formula; space group; functional; result
YIrIn5; P4/mmm; r²SCAN; mean interband ε″ (800–2500 nm) 31
Ag5BiCl12; P-1; r2SCAN+rVV10; "formation energy relative to the convex hull 34 meV atom⁻¹; cohesion energy 2.60 eV/atom; density ρ 4.36 g/cm³; formation energy E_f calculated with spin–orbit coupling (SOC) -0.683 eV/atom"
Eu3Ir4Ge4; I-43m; r²SCAN; highest spin moment in any atom-centred sphere 6.76 μ_B
Fr2KTlCl6; Fm-3m; r2SCAN+rVV10; ΔEf -1.82 eV/atom